| crystal | symmetry | case | functional | electronic heat capacity coefficient γ [mJ/(mol K²)] |
|---|---|---|---|---|
| nickel copper sulfide (NiCuS2) | No. 115 | - | PBEsol+DMFT | 11.112 |
| strontium ruthenium sulfide (Sr2RuS4) | No. 139 | - | PBEsol+DMFT | 13.972 |
| intermetallic Zn2Ni12CuAg | No. 65 | under biaxial strain of -2.25% in the (001) plane, other dimensions fixed | PBEsol+DMFT | 157.78 |
| titanium cobalt silicide (TiCoSi) | No. 62 | - | PBEsol+DMFT | 7.368 |